Within hybrid DFT (HSE06), Tm2GeAt2 (P-3m1) (remark: 4f levels left out) is found to have a calculated direct band gap of 1.09 eV.

Within hybrid DFT (HSE06), Rb2PbThSe4 (P2/m) is found to have a calculated direct band gap of 2.50 eV, a calculated SOC-corrected band gap of 2.18 eV and a calculated minimum direct band gap with spin-orbit coupling of 2.44 eV.

Ba3Sr3As4P2 (P-62m) was studied in r2SCAN+rVV10, where its calculated direct band gap equals 0.74 eV.

Li4Mg5Ta2O12 (F222) was studied in hybrid DFT (HSE06), where its calculated direct band gap equals 4.97 eV.

SnAs4S7 (P21/m) was studied in r2SCAN+rVV10, where its calculated direct band gap equals 0.43 eV and its calculated SOC-corrected band gap equals 0.14 eV.

ThVO4Cl (C2/m) was studied in DFT (r2SCAN), where its calculated direct band gap equals 3.21 eV and its calculated SOC-corrected band gap equals 3.07 eV.

Within hybrid DFT (HSE06), MgFe2RuO6 (R3) is found to have a calculated direct band gap of 1.62 eV.

Within hybrid DFT (HSE06), Ga3Al5Sb8 (P-4) is found to have a calculated direct band gap of 1.56 eV.

NaLiPdF6 (P42nm) was studied in hybrid DFT (HSE06), where its calculated direct band gap equals 4.34 eV and its calculated SOC-corrected band gap equals 4.32 eV.

Cr3H9S2O15 (P1) was studied in r2SCAN+U+rVV10, where its calculated direct band gap equals 3.22 eV.

CuH4P2O6 (P21/c) was studied in hybrid DFT (HSE06), where its calculated direct band gap equals 4.47 eV.

RbLiMgS2 (I-4m2) was studied in hybrid DFT (HSE06), where its calculated direct band gap equals 4.41 eV and its calculated SOC-corrected band gap equals 4.22 eV.

Pb4GeTeS4 (R3m) was studied in hybrid DFT (HSE06), where its calculated direct band gap equals 0.88 eV, its calculated SOC-corrected band gap equals 0.49 eV and its calculated minimum direct band gap with spin-orbit coupling equals 0.49 eV.

NH6AsO4 (I-42d) was studied in hybrid DFT (HSE06), where its calculated direct band gap equals 6.45 eV and its calculated SOC-corrected band gap equals 6.32 eV.

SrAgScSe3 (Pnma) was studied in hybrid DFT (HSE06), where its calculated direct band gap equals 1.70 eV and its calculated SOC-corrected band gap equals 1.67 eV.

Within hybrid DFT (HSE06), K3IrF7 (Cm) is found to have a calculated direct band gap of 2.27 eV.